First-principles data

monoclinic AcN6TmW2 in C2/c; r2SCAN meta-GGA; ΔEf -1.27 eV atom⁻¹